orthorhombic BiInMg3 (space group Cmcm) by r2SCAN+rVV10 → Fermi-level DOS projected onto In 5s orbitals (per eV per In atom) 0.078, Fermi-level DOS projected onto In 5p orbitals (per eV per In atom) 0.47, Fermi-level DOS projected onto Bi 6s orbitals (per eV per Bi atom) 0.022, Fermi-level DOS projected onto Bi 6p orbitals (per eV per Bi atom) 0.34
tetragonal AlCu2MgSe4 (space group I-42m) by DFT (r2SCAN) → Fermi-level DOS projected onto Cu 3d orbitals (per eV per Cu atom) 1.07, Fermi-level DOS projected onto Al 3p orbitals (per eV per Al atom) 0.041, Fermi-level DOS projected onto Se 4p orbitals (per eV per Se atom) 0.72
tetragonal Cr2FeRh9 (space group P4/mmm) by DFT (r2SCAN) → Fermi-level DOS projected onto Cr 3d orbitals (per eV per Cr atom) 0.88, Fermi-level DOS projected onto Fe 3d orbitals (per eV per Fe atom) 0.41, Fermi-level DOS projected onto Rh 4d orbitals (per eV per Rh atom) 0.78
tetragonal AsPd2PtSr (space group P4/nmm) by DFT (r2SCAN) → Fermi-level DOS projected onto Sr 4d orbitals (per eV per Sr atom) 0.14, Fermi-level DOS projected onto Pd 4d orbitals (per eV per Pd atom) 0.40, Fermi-level DOS projected onto Pt 5d orbitals (per eV per Pt atom) 0.49, Fermi-level DOS projected onto As 4s orbitals (per eV per As atom) 0.015, Fermi-level DOS projected onto As 4p orbitals (per eV per As atom) 0.63
monoclinic F8K3Rb4 (space group C2/m) by DFT (r2SCAN) → Fermi-level DOS projected onto F 2p orbitals (per eV per F atom) 1.79
La2Ru3PtGe4 (space group P-4m2) by DFT (r2SCAN) → Fermi-level DOS projected onto La 5d orbitals (per eV per La atom) 0.67, Fermi-level DOS projected onto La 4f orbitals (per eV per La atom) 0.087, Fermi-level DOS projected onto Ru 4d orbitals (per eV per Ru atom) 0.54, Fermi-level DOS projected onto Pt 5d orbitals (per eV per Pt atom) 0.17, Fermi-level DOS projected onto Ge 4s orbitals (per eV per Ge atom) 0.030, Fermi-level DOS projected onto Ge 4p orbitals (per eV per Ge atom) 0.20
LaTiRh (space group P4/nmm) by DFT (r2SCAN) → Fermi-level DOS projected onto La 5d orbitals (per eV per La atom) 1.12, Fermi-level DOS projected onto La 4f orbitals (per eV per La atom) 0.11, Fermi-level DOS projected onto Ti 3d orbitals (per eV per Ti atom) 1.24, Fermi-level DOS projected onto Rh 4d orbitals (per eV per Rh atom) 0.23
C14 LuTc2 by DFT (r2SCAN) → Fermi-level DOS projected onto Lu 5d orbitals (per eV per Lu atom) 0.47, Fermi-level DOS projected onto Lu 4f orbitals (per eV per Lu atom) 0.012, Fermi-level DOS projected onto Tc 4d orbitals (per eV per Tc atom) 1.25
hexagonal Co12Si7Zr2 (space group P-6) by DFT (r2SCAN) → Fermi-level DOS projected onto Zr 4d orbitals (per eV per Zr atom) 0.76, Fermi-level DOS projected onto Co 3d orbitals (per eV per Co atom) 0.69, Fermi-level DOS projected onto Si 3p orbitals (per eV per Si atom) 0.20
tetragonal Ag3Ba2In4Zn (space group P-4m2) by DFT (r2SCAN) → Fermi-level DOS projected onto Ba 5d orbitals (per eV per Ba atom) 0.77, Fermi-level DOS projected onto Ag 4d orbitals (per eV per Ag atom) 0.063, Fermi-level DOS projected onto Zn 3d orbitals (per eV per Zn atom) 0.011, Fermi-level DOS projected onto In 5s orbitals (per eV per In atom) 0.049, Fermi-level DOS projected onto In 5p orbitals (per eV per In atom) 0.81
tetragonal AlGaNiPd (space group P4mm) by DFT (r2SCAN) → Fermi-level DOS projected onto Ni 3d orbitals (per eV per Ni atom) 0.44, Fermi-level DOS projected onto Pd 4d orbitals (per eV per Pd atom) 0.21, Fermi-level DOS projected onto Ga 4s orbitals (per eV per Ga atom) 0.057, Fermi-level DOS projected onto Ga 4p orbitals (per eV per Ga atom) 0.26, Fermi-level DOS projected onto Al 3p orbitals (per eV per Al atom) 0.24
orthorhombic Ag5In7Sr (space group Imm2) by DFT (r2SCAN) → Fermi-level DOS projected onto Sr 4d orbitals (per eV per Sr atom) 0.39, Fermi-level DOS projected onto Ag 4d orbitals (per eV per Ag atom) 0.045, Fermi-level DOS projected onto In 5s orbitals (per eV per In atom) 0.10, Fermi-level DOS projected onto In 5p orbitals (per eV per In atom) 0.29